DFT results

PET-OMAD-S (machine-learned potential) gives HgRh2Ca2 [Immm, #71] a unit cell volume (10 atoms) of 210.1 Å³.

r2SCAN-L predicts that D022 tantalum trialuminide [I4/mmm, #139] has a unit-cell volume (8 atoms) of 124.5 Å³ and a volume per atom of 15.56 Å³.

r²SCAN gives Sc3Ge2S [Immm] a cell volume V (12 atoms) of 238.2 Å³.

r²SCAN gives BIT [Aea2, #41] a unit cell volume of 981.2 Å³ and a number of formula units Z of 4.

HISS+SOC predicts that PbGe3O8 [R-3, #148] has a unit cell volume (hexagonal axes, Z = 3) of 333.0 Å³.

rVV10 gives ZnCdAl2I8 [P1] a conventional cell volume (12 atoms) of 459.4 Å³.

PET-OMAD-S (machine-learned potential) gives barium silicide [P6/mmm, #191] a cell volume of 73.23 Å³ and a number of atoms in the cell of 3.

r²SCAN predicts that cadmium(II) telluride [P42/mnm, #136] has a cell volume V (Z = 4) of 297.0 Å³ and a volume per atom of 37.13 Å³.